First-principles data

| compound | symmetry | method | result |
|---|---|---|---|
| VGaO3 | #148 | SevenNet-0 (machine-learned potential) | volume of the conventional unit cell (hexagonal axes) 311.9 Å³; number of atoms in the cell 30 |
| NiAgCu2 | #99 | DFT (r2SCAN) | unit-cell volume (Z = 1) 50.58 Å³ |
| Lu2SiSe | #166 | DFT (r2SCAN) | cell volume V (hexagonal axes, 12 atoms) 276.5 Å³; volume per atom 23.04 Å³ |
| Co2NiAl | #123 | MACE-MPA-0 (machine-learned potential) | volume of the conventional unit cell (Z = 1) 45.35 Å³ |
| C6H7BrO3 | #1 | rVV10 | unit cell volume 165.4 Å³; number of atoms in the cell 17 |
| La8PtAu2 | #12 | DFT (r2SCAN) | unit cell volume (Z = 2) 678.9 Å³; volume per atom 30.86 Å³ |
| germanium(IV) oxide | #9 | DFT (r2SCAN) | unit cell volume (Z = 8) 388.1 Å³ |
| YScPdCu | #216 | DFT (r2SCAN) | unit-cell volume 309.6 Å³; number of atoms in the cell 16; volume per atom 19.35 Å³ |
| LaB6 | Pm-3m | revTPSS | unit cell volume 70.79 Å³; number of formula units Z 1 |
| Ti3VC2N2 | #166 | DFT (PBE) | unit cell volume (hexagonal axes) 229.8 Å³; number of atoms in the cell 24 |
| Hf4MgC2As | #187 | PET-OMat-S (machine-learned potential) | volume of the conventional unit cell 137.0 Å³; number of formula units Z 1 |
| BaSn2Ge2 | #139 | PET-OMat-S (machine-learned potential) | cell volume 294.9 Å³; number of formula units Z 2; volume per atom 29.49 Å³ |
| Ag2HgGeSe3Te | #8 | r2SCAN+SOC | volume of the conventional unit cell 444.3 Å³; number of formula units Z 2; volume per atom 27.77 Å³ |
| Ga4AlIn3Sb8 | #156 | DFT (PBE) | volume of the unit cell 519.1 Å³; number of formula units Z 1 |
| TaRhPdPt | I-4m2 | DFT (r2SCAN) | volume of the unit cell (8 atoms) 120.8 Å³ |
| Ca2PdH5 | I4mm | r2SCAN+rVV10 | volume of the unit cell (16 atoms) 175.5 Å³; volume per atom 10.97 Å³ |
| V5Cr4Ru | #123 | DFT (r2SCAN) | unit-cell volume 128.0 Å³; number of atoms in the cell 10 |
| BeAg2TiSe4 | #121 | DFT (PBEsol) | cell volume V (16 atoms) 361.8 Å³ |
| Li5N | #12 | DFT (r2SCAN) | volume of the unit cell 2246 Å³; number of formula units Z 26 |
| HfMoTi2O8 | #21 | PET-OMat-S (machine-learned potential) | unit cell volume 306.7 Å³; number of formula units Z 2 |
| SrPt3Tl2 | P6/mmm | hybrid DFT (HSE06) | unit cell volume (Z = 1) 130.3 Å³ |
| orthorhombic indium(II) sulfide | - | DFT-LDA | unit cell volume 177.5 Å³; number of atoms in the cell 8 |
| Cu5(BO3)Se | #155 | r2SCAN+rVV10 | unit cell volume (hexagonal axes, Z = 3) 367.8 Å³ |
| AlIn3Sb4 | #215 | PET-OMAD-S (machine-learned potential) | volume of the conventional unit cell 264.6 Å³; number of atoms in the cell 8; volume per atom 33.08 Å³ |